Computed values

We ran LDA (VWN) on a 2D form of trigonal LaH2I (space group P-3m1) (2L) and found that its mean electron mass is 1.29 m_e. We ran r2SCAN+rVV10 on trigonal ZrMnTe4 (space group P-3m1) and found that its theoretical band gap is 0.00 eV.